First-principles data

- AgPd5Se8 (F-43m, cubic): DFT (r2SCAN) ħω_p 2.50 eV, root mean square (RMS) electron velocity on the Fermi surface 3.43 ×10⁵ m/s, resistivity–mean free path product (ρλ) 29.3 ×10⁻¹⁶ Ω m²
- Ni20Sn3B6 (Fm-3m, cubic): DFT (r2SCAN) L* (CIELAB colour) 75, CIE a* 3, CIELAB b* (+ yellow, − blue) 4, chroma C* 5
- Sc5Sb3S (P63/mcm, hexagonal): DFT (r2SCAN) bulk modulus B 86 GPa
- SrCa2P2 (P-3m1), at 600 K: r2SCAN+rVV10 κL along a in a single 100 nm grain 1.8 W/mK, b-axis lattice thermal conductivity of a single 100 nm grain 1.8 W/mK, phonon thermal conductivity in the c direction inside one 100 nm grain 1.6 W/mK
- orthorhombic Eu2TiO5: DFT (r2SCAN) effective density of states in the valence band at 300 K 2.5e+20 per cm³, energy offset ΔE to the next same-spin valence band 0.00 eV, magnitude of the VBM offset between spin channels 0.89 eV
- TiNiIrPt (Pmmm, orthorhombic), (001) facet, NiPt-terminated, with TiIr beneath: DFT (r2SCAN) work function Φ 4.61 eV
- Sc2SnAs (Cmcm): DFT (r2SCAN) shear elastic modulus 46.8 GPa, Young's modulus E 118 GPa, Poisson's ratio 0.26, calculated density 5.28 g/cm^3, hydrostatic bulk modulus 80.7 GPa, universal anisotropy index A^U 0.81
- Cm InGa3N4(010) [wurtzite (11-20)] on Fm-3m CsF(110): r2SCAN+rVV10 work of separation 0.882 J/m², minimum atom–atom distance between film and substrate 1.91 Å, interfacial dipole 3.37 eV
- SrYAlTiO6 (R3, rhombohedral): DFT (r2SCAN) heat of formation -3.49 eV atom⁻¹
- C12H8Br2MnN4 (Pnnm): r2SCAN+rVV10 shifted to the HSE06 gap index of refraction along a at a wavelength of 589 nm 1.91, refractive index n along [010] at λ = 589 nm 1.95, refractive index for 589 nm light polarised parallel to the c-axis 1.59
- GeSi2S6 (C2/c, monoclinic), at 600 K: DFT (r2SCAN) median heat-carrier MFP 20 nm, median vg (heat carriers) 2.5 km s⁻¹, thermal-conductivity-weighted median phonon lifetime 6.4 ps
- RhSbP (P21/c), Ge on P's site, in the growth that favours it most: r2SCAN with HSE06 band edges E_form at the VBM (q = 0) 0.73 eV, E_form at the VBM (q = -1) 0.73 eV
- CoSi2/Si (111) Schottky contact, with Pt segregated at the interface: r2SCAN with HSE06 band edges (remark: this method failed its lab check) φBn 0.53 eV, φBp 0.59 eV
- wurtzite-stannite copper zinc germanium sulfide: HSE06 with spin–orbit coupling Seebeck coefficient at zero doping and T = 900 K -553 μV/K
- MgGaO(BO3) (Pnma, orthorhombic): GW (G0W0@r2SCAN) calculated direct gap Eg^dir 6.57 eV, quasi-particle pole strength at the valence band top 0.80, Z_CBM 0.85, calculated band-gap energy (incl. SOC) 6.54 eV, calculated SOC-corrected minimum direct gap 6.57 eV
- FeIr2Rh, (100) surface slab, about 8 Å thick ({110} on the underlying tetragonal axes): hybrid DFT (HSE06) (remark: doubtful) work function Φ 4.72 eV